| Compound | Symmetry | Case | Method | Result |
|---|---|---|---|---|
| Ag₂Ga₂SeS₃ | C2, #5 | - | r²SCAN | lattice thermal conductivity along the most conductive direction at 300 K (BTE, r2SCAN) 0.85 W/m·K |
| ScGaO₃ | P6₃cm, #185 | - | r²SCAN | lattice thermal conductivity along the most conductive direction at 300 K (BTE, r2SCAN) 13.27 W/m·K; lattice thermal conductivity enhancement on isotopic purification at 300 K (r2SCAN) 2.07 % |
| CO₂-V | - | temperature: 300 | r²SCAN | lattice thermal conductivity along the most conductive direction at 300 K (BTE, r2SCAN) 132.45 W/m·K; κL (avg., isotopically pure, 300 K, r2SCAN-BTE) 128.27 W/m·K; Γ_4ph/Γ_total of heat-carrying phonons at 300 K (r2SCAN, BTE) 1.8 %; mean free path above which phonons carry half of the heat at 300 K (Boltzmann transport, r²SCAN) 108.9 nm; lattice thermal conductivity κa at 300 K from r2SCAN BTE calculations 125.17 W/m·K; κL along b at 300 K (r2SCAN, phonon BTE) 125.17 W/m·K |
| Zn₂SnSiN₄ | Pmn2₁, #31 | - | r²SCAN | lattice thermal conductivity along the most conductive direction at 300 K (BTE, r2SCAN) 41.16 W/m·K |